Task: estimate the r²SCAN result for LaPdZn11 (C2/m, no. 12).
Answer: width of hyperbolic range 0.00 eV and mean interband ε2 from 800 to 2500 nm 53

Q: What does r²SCAN give for Ca2Ag4Al5 (Fmmm, no. 69)?
A: The width of hyperbolic range is 0.00 eV and the mean interband ε2 from 800 to 2500 nm is 45.

Q: What does r²SCAN give for Mg3PdCu (Cmcm, no. 63)?
A: The width of hyperbolic range is 0.00 eV and the mean interband ε2 from 800 to 2500 nm is 18.

Task: estimate the r²SCAN result for Sr4Al5 (P63/mmc).
Answer: width of hyperbolic range 0.00 eV and mean interband ε2 from 800 to 2500 nm 33

Q: What does r²SCAN give for MgZn6Ga6 (Immm, no. 71)?
A: The width of hyperbolic range is 0.00 eV and the mean interband ε2 from 800 to 2500 nm is 125.

Task: estimate the r²SCAN result for Y6Zn2Bi (Immm, no. 71).
Answer: width of hyperbolic range 0.00 eV and mean interband ε2 from 800 to 2500 nm 37

Task: estimate the r²SCAN result for ScHf2Zr7 (Immm).
Answer: width of hyperbolic range 0.00 eV and mean interband ε2 from 800 to 2500 nm 44

Q: What does r²SCAN give for Ni3Ga (I4/mmm)?
A: The width of hyperbolic range is 0.00 eV and the mean interband ε2 from 800 to 2500 nm is 41.